monoclinic ordered W0.5Mo0.5Se2 [#11] (+2.4% uniaxial strain along [100]) was studied in PBE+D3(BJ), where its longest distance from Mo to its first shell of neighbours equals 2.836 Å and its mean transverse strain equals -0.743 %.